Simulation summary

- Ga3AlPSb3 in P3m1: HSE cell volume 213.2 Å³, number of formula units Z 1
- Na2IrF6 in P-31m: GGA-PBEsol cell volume (9 atoms) 121.7 Å³, volume per atom 13.52 Å³
- Pd3Cd in Pm-3m: PET-MAD-S 1.6 (machine-learned potential) cell volume (Z = 1) 63.30 Å³
- ScPt6Sb in P4/mmm: r2SCAN+rVV10 cell volume 127.8 Å³, number of formula units Z 1
- La3MgBi5 in P63/mcm: r2SCAN+rVV10 cell volume 544.5 Å³, number of atoms in the cell 18, volume per atom 30.25 Å³
- Rb2AuBr in P4/mmm: BEEF-vdW cell volume (4 atoms) 155.8 Å³
- La2PtRhP2 in P-6m2: rMS-RPBEl cell volume (6 atoms) 124.8 Å³
- SnSi2O6 in C2/c: r²SCAN cell volume 436.7 Å³, number of atoms in the cell 36
- Cs2CeI6 in P-3m1: SevenNet-l3i5 (machine-learned potential) cell volume (9 atoms) 490.2 Å³
- TiMn2Rh in I4/mmm: r²SCAN cell volume 114.8 Å³, number of atoms in the cell 8
- orthorhombic perovskite YCoO3: r²SCAN cell volume (20 atoms) 204.4 Å³
- YInN2 in C2/m: GGA-PBEsol cell volume 324.0 Å³, number of formula units Z 6
- CoNi2Si6 in Immm: GGA-PBEsol cell volume (Z = 2) 228.8 Å³
- SmRuC2 in Cmcm: r²SCAN cell volume (16 atoms) 215.2 Å³, volume per atom 13.45 Å³
- CrNi12Si3 in P4/mmm: r²SCAN cell volume (Z = 1) 168.2 Å³
- Ag2Au3 in P4/m: r²SCAN cell volume (Z = 2) 174.0 Å³